Simulation summary

Task: estimate the r2SCAN+rVV10 result for TlRh$_{2}$SbO$_{6}$ (No. 12).
Answer: unit cell volume 318.4 Å³ and number of formula units Z 2

Q: What does SevenNet-0 (machine-learned potential) give for L12 Ni3Pt (Pm-3m)?
A: The volume of the unit cell is 48.55 Å³, the number of atoms in the cell is 4 and the volume per atom is 12.14 Å³.

Q: What does GGA-PBEsol give for TiRh2Si (I4/mmm)?
A: The cell volume (8 atoms) is 107.4 Å³.

Task: estimate the r2SCAN+U result for Cs$_{3}$FeO$_{3}$ (No. 14).
Answer: unit cell volume (Z = 4) 668.1 Å³

Task: estimate the r2SCAN+rVV10 result for ZrVN2 (P-6m2).
Answer: volume of the unit cell (4 atoms) 40.91 Å³

Q: What does r²SCAN give for YZn$_{3}$Ru$_{2}$ (No. 65)?
A: The cell volume (12 atoms) is 197.0 Å³ and the volume per atom is 16.42 Å³.

Q: What does GGA-PBEsol give for Al$_{3}$PAs$_{2}$ (No. 164)?
A: The unit cell volume is 104.3 Å³ and the number of atoms in the cell is 6.

Q: What does LAK give for B20 PtAl (P213)?
A: The unit cell volume is 118.0 Å³, the number of formula units Z is 4 and the volume per atom is 14.75 Å³.

Q: What does PET-MAD-S 1.6 (machine-learned potential) give for Ge2N2O (Cmc21)?
A: The volume of the unit cell (Z = 4) is 274.8 Å³ and the volume per atom is 13.74 Å³.

Task: estimate the GGA-PBEsol result for AgInSb (No. 129).
Answer: unit cell volume 147.9 Å³, number of formula units Z 2 and volume per atom 24.65 Å³

Task: estimate the GGA-PBEsol result for Hf$_{2}$CrN$_{3}$ (No. 71).
Answer: unit cell volume (12 atoms) 127.2 Å³ and volume per atom 10.60 Å³

Task: estimate the r²SCAN result for Ga$_{3}$AlAsSb$_{3}$ (No. 156).
Answer: unit cell volume 219.9 Å³ and number of formula units Z 1

Q: What does LAK give for L12 Ni$_{3}$Mn (No. 221)?
A: The unit cell volume is 47.51 Å³ and the number of atoms in the cell is 4.

Task: estimate the GGA-PBEsol result for Heusler MgNi$_{2}$In (No. 225).
Answer: volume of the conventional unit cell (Z = 4) 226.8 Å³

Task: estimate the r2SCAN+rVV10 result for Sn3Te2Se (Cmc21).
Answer: cell volume V (Z = 4) 737.0 Å³

Q: What does PET-OMat-S (machine-learned potential) give for Pb$_{3}$Mg$_{2}$Se$_{2}$Te$_{3}$ (No. 160)?
A: The cell volume V (hexagonal axes) is 888.3 Å³ and the number of formula units Z is 3.